Compound & Space group & Theory & Volume of the unit cell [Å³] & Number of formula units Z \\
\hline
MgSb2O6 & P-31m & r2SCAN+D3(BJ)-ATM & 104.1 & 1 \\